Computed values

Compound & Space group & Theory & Result \\
\hline
strontium lanthanum silver silicide (SrLaAgSi3) & Fmmm & r²SCAN & electron phonon coupling lambda 0.57; three lowest branches share of lambda 6 %; superconducting temperature 2.3 K; superconducting temperature anisotropic 2.9 K; superconducting temperature by McMillan's formula 2.6 K; superconducting temperature by Allen and Dynes formula 2.6 K \\
L12 TaIr3 & Pm-3m & r²SCAN & electron phonon coupling lambda 0.21; three lowest branches share of lambda 18 %; superconducting temperature 0.00 K; superconducting temperature anisotropic 0.00 K; Sommerfeld coefficient with phonon enhancement 3.0 mJ/(K² mol of formula units); states of both spins at Fermi level 0.27 per eV per atom \\
zirconium niobium phosphide (ZrNbP) & Pnma & r²SCAN & electron phonon coupling lambda 0.36; three lowest branches share of lambda 10 %; superconducting temperature 0.20 K; superconducting temperature anisotropic 0.23 K; superconducting temperature by McMillan's formula 0.22 K; superconducting temperature by Allen and Dynes formula 0.23 K \\
Fe2NiSi & F-43m & PBEsol & electron phonon coupling lambda (carriers by spin, minority) 0.61; transport electron phonon coupling (carriers by spin, minority) 0.75 \\
intermetallic MgNiGa2 & Cmcm & r²SCAN & electron phonon coupling lambda 0.34; three lowest branches share of lambda 26 %; superconducting temperature 0.00 K; superconducting temperature anisotropic 0.00 K; Sommerfeld coefficient with phonon enhancement 4.2 mJ/(K² mol of formula units); states of both spins at Fermi level 0.33 per eV per atom \\
strontium niobium oxide (SrNb4O6) & P4/mmm & r²SCAN & electron phonon coupling lambda 0.35; three lowest branches share of lambda 2 %; superconducting temperature 0.14 K; superconducting temperature anisotropic 2.9 K; superconducting temperature by McMillan's formula 0.16 K; superconducting temperature by Allen and Dynes formula 0.16 K \\
intermetallic Mg2Ga & P-62c & r²SCAN & electron phonon coupling lambda 0.46; three lowest branches share of lambda 29 %; superconducting temperature 0.49 K; superconducting temperature anisotropic 0.68 K; superconducting temperature by McMillan's formula 0.63 K; superconducting temperature by Allen and Dynes formula 0.64 K \\
MoIr3 & P63/mmc & r²SCAN & electron phonon coupling lambda 0.40; three lowest branches share of lambda 11 %; superconducting temperature 0.36 K; superconducting temperature anisotropic 0.39 K; superconducting temperature by McMillan's formula 0.40 K; superconducting temperature by Allen and Dynes formula 0.41 K \\